Simulation summary

Task: estimate the DFT-PBEsol result for CrLiSe2 (R3m, No. 160).
Answer: cell volume V (hexagonal axes, Z = 3) 233.2 Å³

Task: estimate the PET-OMat-S (machine-learned potential) result for SmY (P4/mmm, No. 123).
Answer: cell volume V 65.98 Å³ and number of formula units Z 1

Task: estimate the r²SCAN+rVV10 result for CoO4Te (P-421m, No. 113).
Answer: cell volume V (Z = 2) 131.5 Å³

Task: estimate the r²SCAN+D3(BJ)-ATM result for Mg2HfO4 (Imma).
Answer: cell volume V (28 atoms) 325.3 Å³

Q: What does LAK give for zinc-blende BeTe?
A: The cell volume V is 187.3 Å³, the number of atoms in the cell is 8 and the volume per atom is 23.41 Å³.

Q: What does PET-MAD-S 1.6 (machine-learned potential) give for Ga2MgTe4 (P-42m, No. 111)?
A: The cell volume V is 227.2 Å³, the number of formula units Z is 1 and the volume per atom is 32.46 Å³.

Task: estimate the DFT-r2SCAN result for C2GaNb3 (P63/mmc, No. 194).
Answer: cell volume V 160.1 Å³, number of atoms in the cell 12 and volume per atom 13.34 Å³

Q: What does DFT-r2SCAN give for Co2Cu3Gd (P6/mmm, No. 191)?
A: The cell volume V is 85.32 Å³ and the number of formula units Z is 1.